DFT results

formula, space group, theory, remark, result
Os2BC, P-6m2, DFT-PBEsol, -, conventional cell volume (16 atoms) 162.3 Å³
3R-LaCuO2, -, DFT-r2SCAN, -, "unit cell volume (hexagonal axes, 12 atoms) 217.1 Å³"
hexagonal tantalum phosphide (TaP), P-6m2, DFT-PBEsol, -, cell volume 31.06 Å³; number of formula units Z 1
tetragonal HfGa3, I4/mmm, DFT-r2SCAN, -, unit cell volume 267.2 Å³; number of atoms in the cell 16
monoclinic HfZrN2, C2/m, PET-OMAD-S (machine-learned potential), -, volume of the conventional unit cell 370.3 Å³; number of formula units Z 8
tetragonal ordered In0.5Ga0.5P, P4/mmm, PET-MAD-S 1.6 (machine-learned potential), -, cell volume V (4 atoms) 75.54 Å³
monoclinic AlRuO4, P21/c, r²SCAN+rVV10, -, unit cell volume 116.8 Å³; number of atoms in the cell 12
orthorhombic WSi3C4, Fmm2, GAM, "doubtful: the cells may be in different spin or electronic states, so their differences needn't come from the stated change", cell volume V (Z = 4) 356.3 Å³
monoclinic MnZnO2, Cm, DFT-PBEsol, -, volume of the unit cell 97.09 Å³; number of formula units Z 2
orthorhombic Nb4W2Si3Ge, Immm, PET-MAD-S 1.6 (machine-learned potential), -, unit cell volume 616.5 Å³; number of formula units Z 4; volume per atom 15.41 Å³
monoclinic Ga4AlAs2Sb3, Cm, DFT-r2SCAN, -, unit cell volume 527.1 Å³; number of formula units Z 2
monoclinic NbCdI4, C2/m, DFT (LDA), -, unit-cell volume (12 atoms) 376.3 Å³; volume per atom 31.36 Å³